Calculated properties

## trigonal AmO6Th2 (No. 164)
r2SCAN meta-GGA results
minimum Am–O interatomic distance: 2.28 Å
minimum Th–O interatomic distance: 2.37 Å

## tetragonal Ru2Ti3Zn (No. 123)
r2SCAN meta-GGA results
minimum Ti–Ru interatomic distance: 2.64 Å
minimum Ti–Zn interatomic distance: 2.70 Å

## monoclinic F6MnSn2 (No. 15)
r2SCAN+U+rVV10 results
minimum Mn–F interatomic distance: 2.04 Å
minimum Sn–F interatomic distance: 2.13 Å

## monoclinic HgO2PbTl2 (No. 11)
r2SCAN+rVV10 results
minimum Tl–O interatomic distance: 2.30 Å
minimum Pb–O interatomic distance: 2.32 Å
minimum Tl–Hg interatomic distance: 3.26 Å